Calculated properties

According to r²SCAN, LaAuAl4Ge2 in R-3m has a spectral position of the reflectivity minimum of 400 nm and a reflectivity at the bottom of the spectral dip of 45 %. At the r2SCAN+rVV10 with HSE06 band edges level, Ir(100) on top of BaZrO3(100), fit 2 (remark: this method failed a lab check: a barrier's change between two metals on one substrate) shows an electron injection barrier of 2.18 eV and a hole injection barrier of 2.50 eV. According to r2SCAN shifted to the HSE06 gap, MgAl2Si6O16 in P1 has a direct absorption edge (α = 1 μm⁻¹) of 7.37 eV, a calculated optical absorption onset relative to Eg of 1.00 eV, a direct absorption edge (α = 10 μm⁻¹) of 8.65 eV, a direct absorption coefficient at 589 nm of 0.00 per μm and an ideal solar cell efficiency for a 0.5 μm thick absorber with direct absorption only of 0.0 %. At the r2SCAN+rVV10 level, Rb2BeCl4 in P2_1/m shows a first-neighbor distance r(Be–Cl) of 2.02 Å and a first-neighbor distance r(Rb–Cl) of 3.17 Å.